crystal; symmetry; method; result
Pt₅S₄; No. 14; r²SCAN; "volume of the conventional unit cell 303.5 Å³; number of formula units Z 2; volume per atom 16.86 Å³"
nickeline (NiAs); P63/mmc; MS2; "unit cell volume 54.93 Å³; number of atoms in the cell 4"
Y2Th2N3; R-3m; r²SCAN; "cell volume (hexagonal axes) 399.6 Å³; number of atoms in the cell 21"
LiBrO₄·3H₂O; No. 186; r2SCAN+rVV10; "unit cell volume 273.9 Å³; number of atoms in the cell 30"
Ni₃Mn₂O₆; No. 5; r2SCAN+U; "cell volume V (Z = 2) 222.9 Å³; volume per atom 10.13 Å³"
ordered Zn₀.₄Cd₀.₂Hg₀.₄Se₀.₄Te₀.₆; No. 8; GGA-PBEsol; "cell volume (20 atoms) 587.9 Å³; volume per atom 29.39 Å³"
Bi₁₄WO₂₄; No. 1; r²SCAN; "unit cell volume 666.9 Å³; number of formula units Z 1"
Mg₃NiSi₄O₁₂; No. 5; PBE+U; "volume of the conventional unit cell (Z = 2) 443.6 Å³; volume per atom 11.09 Å³"
BaSrRu₂O₆; No. 123; GGA-PBE; "volume of the unit cell 128.9 Å³; number of formula units Z 1"
GeScSbSe; No. 156; HSE06+D3(BJ); "conventional cell volume 113.6 Å³; number of atoms in the cell 4"
LiNb2S4; P-3m1; r²SCAN; "cell volume 124.3 Å³; number of atoms in the cell 7"
ZrWS₄; No. 10; rev-vdW-DF2; "cell volume 116.8 Å³; number of formula units Z 1"